DFT results

According to hybrid DFT (HSE06), K2Ca2NF3 (R-3m) has a theoretical smallest direct gap of 2.50 eV.

At the HSE06+D3 level, NbSeBr (R3m) shows an E_f of -1.05 eV per atom.

At the DFT (LDA) level, a slab cut parallel to the (100) plane of WRuO4 (about 10 Å thick ({110} on the underlying tetragonal axes), with Se for the outermost O) shows an electron work function of 4.93 eV.

According to AIREBO (force field), C (Fd-3m) (+2% biaxial strain in the (001) plane) has an energy relative to the unstrained structure of 15.90 meV/atom and a half-trace of the in-plane stress tensor (compression negative) of 21.54 GPa.